Task: estimate the DFT (r2SCAN) result for ZrNi in Pnma.
Answer: average energy of a set of vacancies 2.14 eV

Q: What does DFT (r2SCAN) give for Nb₄WSi₃ in I4/mcm?
A: The volume per atom is 15.6 Å3/atom.